First-principles data

SrCa4Ga2 (P21/m) was studied in r2SCAN meta-GGA, where its spontaneous magnetization equals 0.007 T and its spin polarization of the density of states at the Fermi level equals 20 %.